{"compound": "La₄O₃", "space_group": "No. 139", "method": "OFR2", "unit cell volume [Å³]": 269.7, "number of formula units Z": 2, "volume per atom [Å³]": 19.27}
{"compound": "Mo₃TaTi₂", "space_group": "No. 99", "method": "PET-OMat-S (machine-learned potential)", "volume of the conventional unit cell [Å³]": 98.08, "number of formula units Z": 1}
{"compound": "copper niobate", "space_group": "No. 2", "method": "PBEsol", "remark": "not the ground state", "volume of the conventional unit cell [Å³]": 111.2, "number of formula units Z": 1, "volume per atom [Å³]": 12.36}
{"compound": "Sn₂C₁₃Si", "space_group": "No. 156", "method": "r2SCAN", "cell volume V (16 atoms) [Å³]": 146.3, "volume per atom [Å³]": 9.145}